{"compound": "Ta2ZnC", "space_group": "P63/mmc", "method": "r²SCAN", "elastic constant C11 [GPa]": 355, "elastic constant C12 [GPa]": 159, "elastic constant C13 [GPa]": 120, "elastic constant C33 [GPa]": 283, "elastic constant C44 [GPa]": 129}
{"compound": "Pd2CuAu", "space_group": "P4/mmm", "method": "r²SCAN", "formation energy [eV/atom]": -0.1}
{"compound": "La3Pd4Ga2", "space_group": "C2/m", "method": "r²SCAN", "avg. Bader charge (La) [e]": 1.43, "avg. Bader charge (Pd) [e]": -1.00, "avg. Bader charge (Ga) [e]": -0.15}
{"compound": "Rb(HNO3)3(NO3)", "space_group": "P63", "method": "r²SCAN+rVV10", "net spin moment [μB/atom]": 0.0}
{"compound": "Na2PuGeSe4", "space_group": "P2/m", "method": "r²SCAN+rVV10", "convex hull distance ΔE_hull [meV per atom]": 74, "cohesion energy [eV/atom]": 3.79, "mass per unit volume [g/cm3]": 5.70, "heat of formation with spin-orbit effects included [eV/atom]": -1.189}
{"compound": "CuCd2GaS4", "space_group": "I-4", "method": "HSE", "theoretical direct gap E_g^dir [eV]": 1.83, "theoretical band gap including spin-orbit coupling [eV]": 1.82, "mass per unit volume [g/cm3]": 4.59, "energy relative to competing phases [meV per atom]": 12}
{"compound": "CsTlPb2Cl6", "space_group": "Amm2", "method": "r²SCAN+rVV10", "convex hull distance ΔE_hull [meV per atom]": 53, "cohesion energy [eV/atom]": 3.28, "mass per unit volume [g/cm3]": 4.75, "heat of formation with spin-orbit effects included [eV/atom]": -1.478}
{"compound": "CuAsSe2", "space_group": "Pnma", "method": "r²SCAN+rVV10", "net spin moment [μB/atom]": 0.0}
{"compound": "Co3(C2O4)(SeO3)2", "space_group": "C2/m", "system": "at 600 K", "method": "r²SCAN+U", "phononic part of the thermal conductivity for heat flow along the crystallographic a axis [W m⁻¹ K⁻¹]": 2.5, "lattice contribution to the b-axis thermal conductivity [W m⁻¹ K⁻¹]": 2.0, "κ_lat (c axis) [W m⁻¹ K⁻¹]": 1.3}
{"compound": "Sm3AlC", "space_group": "Pm-3m", "method": "r²SCAN+SOC", "remark": "The undoped crystal's own electrons and holes change the coefficient by 10 μV/K or more up to 10²⁰ per cm³ at 300 K, up to 10²¹ at 600 K and up to 10²¹ at 900 K, and the second set's often at heavier doping and lower temperature too. Those values hang on the overlap, and on giving electrons and holes the same relaxation time. r2SCAN can close a real gap", "thermoelectric power of the undoped crystal at 300 K with density-of-states scattering [μV K⁻¹]": -24, "thermoelectric power of the undoped crystal at 600 K with density-of-states scattering [μV K⁻¹]": -18, "thermoelectric power of the undoped crystal at 900 K with density-of-states scattering [μV K⁻¹]": -28}
{"compound": "BaAlSn", "space_group": "Pnma", "method": "r²SCAN", "real permittivity ε′ at 633 nm": 8.1, "ε″(633 nm)": 14}
{"compound": "TiRuIrIn", "space_group": "F-43m", "method": "r²SCAN", "elastic constant C11 [GPa]": 353, "elastic constant C12 [GPa]": 159, "elastic constant C44 [GPa]": 118}
{"compound": "ZrFeCoSi2", "space_group": "I-4m2", "method": "r²SCAN", "volume-specific absorption cross-section σ_abs/V of a small sphere in H₂O (400–700 nm) [μm²/μm³]": 15, "volume-specific absorption cross-section σ_abs/V of a small sphere in H₂O (700–1350 nm) [μm²/μm³]": 7.1}
{"compound": "NaTl2InCl4", "space_group": "P2/m", "method": "r²SCAN+rVV10", "convex hull distance ΔE_hull [meV per atom]": 76, "cohesion energy [eV/atom]": 3.05, "mass per unit volume [g/cm3]": 4.86, "heat of formation with spin-orbit effects included [eV/atom]": -1.284}
{"compound": "stannite Cu2ZnGeSe4", "method": "r²SCAN+SOC", "remark": "The undoped crystal's own electrons and holes change the coefficient by 10 μV/K or more up to 10¹⁹ per cm³ at 300 K, up to 10²⁰ at 600 K and up to 10²⁰ at 900 K, and the second set's often at heavier doping and lower temperature too. Those values, of which some even have their sign reversed, hang on the gap, and on giving electrons and holes the same relaxation time. r2SCAN usually makes a gap too narrow. HSE06 gives these bands a gap of 0.73 eV", "undoped Seebeck coefficient at 300 K [μV K⁻¹]": -108, "undoped Seebeck coefficient at 600 K [μV K⁻¹]": -93, "undoped Seebeck coefficient at 900 K [μV K⁻¹]": -73}
{"compound": "Ag4Pt2GaSi", "space_group": "P-6m2", "method": "PET-OMAD-S (machine-learned potential)", "lowest zone-center optical phonon frequency (negative if imaginary) [1/cm]": 47.83}
{"compound": "Bi2AlS4I", "space_group": "C2/m", "method": "r²SCAN+rVV10", "hole effective mass along b [m_e]": 0.42, "hole effective mass at 13° from the a* axis [m_e]": 6.0, "hole effective mass at 13° from the c axis [m_e]": 20}
{"compound": "SeS", "space_group": "P212121", "system": "As(S) center (site 2 of 2), 1 in 16", "method": "HSE06+D3(BJ)", "substitution energy E_sub [eV]": 0.8}
{"compound": "BaMnGaF7", "space_group": "C2/c", "method": "r²SCAN+U", "centroid of the Ba-projected phonon DOS [1/cm]": 94, "centroid of the Mn-projected phonon DOS [1/cm]": 188, "centroid of the Ga-projected phonon DOS [1/cm]": 261, "centroid of the F-projected phonon DOS [1/cm]": 287}
{"compound": "CsH3P2O7·H2O", "space_group": "P-1", "method": "r²SCAN", "frequency of the strongest IR mode [1/cm]": 2426, "band strength A of the most intense IR absorption [km/mol]": 5062, "IR intensity summed over all modes [km/mol]": 21157, "frequency of the highest polar LO mode [1/cm]": 3738}
{"compound": "Cu2MgIn2S5", "space_group": "Cm", "system": "holes", "method": "r²SCAN+SOC", "remark": "The undoped crystal's own electrons and holes change the coefficient by 10 μV/K or more up to 10¹⁹ per cm³ at 600 K and up to 10¹⁹ at 900 K, and the second set's often at heavier doping and lower temperature too. Those values, of which some even have their sign reversed, hang on the gap, and on giving electrons and holes the same relaxation time. r2SCAN usually makes a gap too narrow", "maximum PF/τ at 300 K [×10¹⁰ W/(m K² s)]": 7.5, "maximum PF/τ at 600 K [×10¹⁰ W/(m K² s)]": 14, "maximum PF/τ at 900 K [×10¹⁰ W/(m K² s)]": 20}
{"compound": "ZnAl2Se4", "space_group": "I-4", "system": "Se(Al) center, site 2b at 0 0 0.5, in the growth that favours it most", "method": "r²SCAN with HSE06 band edges", "remark": "further charges may be stable", "charge-state +1 formation energy (E_F at the VB maximum) [eV]": 0.62, "charge-state 0 formation energy (E_F at the VB maximum) [eV]": 1.77, "charge-state -1 formation energy (E_F at the VB maximum) [eV]": 3.54, "charge-state -2 formation energy (E_F at the VB maximum) [eV]": 6.23, "charge-state -3 formation energy (E_F at the VB maximum) [eV]": 9.09}
{"compound": "Li6AsS5At", "space_group": "P1", "method": "r²SCAN", "conduction-band effective mass [m_e]": 0.36}
{"compound": "Ba6BiTe2I3", "space_group": "C2/m", "method": "r²SCAN+rVV10", "elastic constant C11 [GPa]": 48.5, "elastic constant C12 [GPa]": 14.8, "elastic constant C13 [GPa]": 21.9, "elastic constant C22 [GPa]": 48.9, "elastic constant C23 [GPa]": 22.1, "elastic constant C33 [GPa]": 34.3}
{"compound": "LaMgPd2In4", "space_group": "Amm2", "method": "r²SCAN", "g(E_F) [per eV per atom]": 0.40}
{"compound": "Sc2CuZn", "space_group": "P4/mmm", "method": "r²SCAN", "shortest Sc–Cu distance [Å]": 2.81, "shortest Sc–Zn distance [Å]": 2.88}
{"compound": "Er2SiO4S", "space_group": "Cmce", "method": "r²SCAN", "remark": "without LO-TO splitting", "highest Γ-point phonon frequency [1/cm]": 991}
{"compound": "Al2PBi", "space_group": "I-42d", "method": "PET-MAD-S 1.6 (machine-learned potential)", "G_VRH [GPa]": 33.62, "aggregate Young's modulus Y (VRH) [GPa]": 84.94, "C11 [GPa]": 91.06, "C12 [GPa]": 44.34, "C13 [GPa]": 44.65, "C33 [GPa]": 88.21}
{"compound": "RbLiCaSe2", "space_group": "I-4m2", "method": "DFT-LDA", "conduction-band effective mass [m_e]": 0.29}
{"compound": "K2MnSi4O10", "space_group": "P-1", "method": "r²SCAN+U", "convex hull distance ΔE_hull [meV per atom]": 0.0, "mass per unit volume [g/cm3]": 2.72}
{"compound": "Mg2RhZn", "space_group": "Cmcm", "method": "r²SCAN", "remark": "metallic, and in good metals electrons carry most of the heat", "B/G": 2.10, "P-wave velocity V_P [km s⁻¹]": 5.01, "speed of sound (transverse waves) [km s⁻¹]": 2.70, "v_m [km s⁻¹]": 3.02, "characteristic Debye temperature Θ [K]": 352, "minimum lattice thermal conductivity [W m⁻¹ K⁻¹]": 0.89}
{"compound": "KSiBO4", "space_group": "P31c", "method": "r²SCAN", "basal-plane hole effective mass [m_e]": 6.2, "hole effective mass along c [m_e]": 1.0}